| crystal | symmetry | theory | volume [Å³/atom] |
|---|---|---|---|
| Sr<sub>2</sub>Cu<sub>2</sub>MgO<sub>2</sub>S<sub>2</sub> | I4/mmm | HSE | 16 |